Simulation summary

SnScIO6 (P312, trigonal); mBJ; median energy of the optical transitions: 6.223 eV
AuScLu2O6 (P-1, triclinic); r2SCAN (remark: doubtful: two programs disagree under PBEsol); median energy of the optical transitions: 7.797 eV
carbon ditelluride (Cmce, orthorhombic); MS-B86bl; median energy of the optical transitions: 2.291 eV
perovskite MgGeO3 (Pnma); PBEsol; median energy of the optical transitions: 10.04 eV
Sb4SiSe8 (F-43m, cubic); TPSSh; median energy of the optical transitions: 3.714 eV
NbTaBa4Li6N8 (C2, monoclinic); PBEsol; median energy of the optical transitions: 5.549 eV
ZnN6 (C2, monoclinic), under 6 GPa; vdW-DF2; median energy of the optical transitions: 5.637 eV